First-principles data

Formula & Symmetry & Method & Isobaric heat capacity Cp at 300 K (PBEsol) [J/(mol K)] \\
\hline
B2 Ba1 C4 & Ama2 & PBEsol, quasi-harmonic to first order, at constant pressure, with the electrons' part, if any & 85.4 \\
K2 O12 P4 Sr1 & I-4 & PBEsol, quasi-harmonic to first order, at constant pressure, with the electrons' part, if any & 331 \\
trimolybdenum phosphide (Mo3P) & I-42m & PBEsol, quasi-harmonic to first order, at constant pressure, with the electrons' part, if any & 92.8 \\
CaPb3Te4 & Pm-3m & PBEsol, quasi-harmonic to first order, at constant pressure & 201.6 \\